Computed values

O₁₂P₄W in C2/m, monoclinic
functional: DFT-HSE06
calculated direct band gap: 2.16 eV

Br₆K₃Tl in P2₁/c, monoclinic
functional: DFT-HSE06
calculated direct band gap: 2.97 eV
calculated SOC-corrected band gap: 2.84 eV
calculated min. direct gap (incl. SOC): 2.84 eV

BaCrH₆Rb in F4̄3m, cubic
functional: DFT-HSE06
calculated direct band gap: 4.76 eV

MgO₅Sn₂ in Cmcm, orthorhombic
functional: HSE06+D3
calculated direct band gap: 3.99 eV
mass density: 5.60 g/cm3
formation energy with respect to competing phases: 80 meV/atom

Br₆MgTiTl in Cc, monoclinic
functional: DFT-HSE06
calculated direct band gap: 2.53 eV
calculated SOC-corrected band gap: 2.52 eV

C₃Ca₃Se in P3m1, trigonal
functional: DFT-HSE06
calculated direct band gap: 2.31 eV
calculated SOC-corrected band gap: 2.07 eV

K₂Pt₃Se₆Sn in P3̄m1, trigonal
functional: DFT-HSE06
calculated direct band gap: 1.99 eV

HgMg₄S₅ in R3m, rhombohedral
functional: DFT-HSE06
calculated direct band gap: 2.28 eV
calculated SOC-corrected band gap: 2.28 eV
calculated min. direct gap (incl. SOC): 2.28 eV

K₃O₉Pu₂Sc in P3̄m1, trigonal
functional: DFT-HSE06
calculated direct band gap: 2.40 eV

EuO₈RbSe₂ in C2/m, monoclinic
functional: DFT-HSE06
calculated direct band gap: 3.47 eV

BrCl₃Cs₂Sn in I4mm, tetragonal
functional: r2SCAN+rVV10
calculated direct band gap: 1.59 eV
calculated SOC-corrected band gap: 1.42 eV

Ca4LaO(BO3)3 in Cm
functional: DFT-r2SCAN
calculated direct band gap: 4.96 eV